Calculated properties

When UIrGe (Pnma) is calculated with r²SCAN, the magnetic moment is 0.00 μB/formula unit.
We ran GGA-PBE on Ca2Y3Pb3 (P6_3/mcm) and found that its total magnetic moment is 0.55 μB/formula unit.
We ran r²SCAN on La4Rh3Si (Pmm2) and found that its net moment per formula unit is 0.00 μB.
We ran GGA-PBEsol on SrMnZnP (P4/nmm) (remark: other calculations of this phase find no net moment) and found that its net moment is 1.36 μB/formula unit.
We ran r2SCAN+rVV10 on TiSi2N4 (P-3m1) and found that its magnetic moment is 0.00 μB/formula unit.
When Rh2TlP2 (I4/mmm) is calculated with r²SCAN, the total spin moment is 0.00 μB per formula unit.
When YVSe4 (P-6m2) is calculated with optB88-vdW (remark: another spin order may be lower), the net moment is 0.98 μB per formula unit.
When SrSi6N8 (Imm2) is calculated with r²SCAN, the net magnetic moment is 0.00 μB per formula unit.